First-principles data

formula & space group & theory & remark & result \\
\hline
Nb$_{3}$Pt (100)/MgGeP$_{2}$ (001) junction & - & r2SCAN+rVV10 & this method failed a lab check: work of separation & work of separation 3.40 J/m2 \\
Ge & Cmmm, #65 & HSE06 & - & calculated band gap 0.00 eV \\
Ti4ZnBi2 & I4/mcm & PBEsol & - & net magnetization 0.00 μ_B/atom \\
MnIr (101)/TmTl (111) junction & - & r2SCAN+rVV10 & - & work of separation 3.10 J/m2; shortest nearest-neighbor distance across the interface 2.78 Å; work function difference (MnIr minus TmTl) 0.858 eV \\